Simulation summary

With PET-OMAD-S (machine-learned potential), we obtain for Sr2CuWSe6 in Fm-3m a volume of the unit cell (Z = 4) of 958.4 Å³ and a volume per atom of 23.96 Å³.
With HSE06, we obtain for tetragonal ZnMg3Te4 in I-42m a volume of the unit cell (16 atoms) of 521.9 Å³.